Cs2TeI6 (Fm-3m), Tb on Te's site
functional: r2SCAN+rVV10 with HSE06 band edges
remark: further charges may be stable
unpaired electrons outside 4f shells (charge 0): 1
unpaired electrons outside 4f shells (charge -1): 0.00

Na5Nd4Si4O16F (I-4), Er_Na, Wyckoff position 8g (0.09, 0.39, 0.48)
functional: r2SCAN with HSE06 band edges
unpaired electrons outside 4f shells (charge +2): 0.00
unpaired electrons outside 4f shells (charge +1): 1
unpaired electrons outside 4f shells (charge 0): 0.00

Mg3Se2S (Cc), Tm_Mg, Wyck. 4a, frac. coords. 0 0.08 0
functional: r2SCAN+rVV10 with HSE06 band edges
remark: further charges may be stable
unpaired electrons outside 4f shells (charge +1): 0.00
unpaired electrons outside 4f shells (charge 0): 1

Ba6SnNb4O18 (R-3m), Nd_Ba, Wyckoff 6c, x = 0, y = 0, z = 0.09
functional: r2SCAN with HSE06 band edges
remark: further charges may be stable
unpaired electrons outside 4f shells (charge +1): 0.00
unpaired electrons outside 4f shells (charge 0): 1

LiSi2N3 (Cmc21), Pr on Li's site
functional: r2SCAN with HSE06 band edges
unpaired electrons outside 4f shells (charge +2): 0.00
unpaired electrons outside 4f shells (charge +1): 1
unpaired electrons outside 4f shells (charge 0): 0.00
unpaired electrons outside 4f shells (charge -1): 1
unpaired electrons outside 4f shells (charge -2): 0.00

TbPO4 (I41/amd), Zr_Tb
functional: r2SCAN with HSE06 band edges
unpaired electrons outside 4f shells (charge +1): 0.00
unpaired electrons outside 4f shells (charge 0): 1
unpaired electrons outside 4f shells (charge -1): 2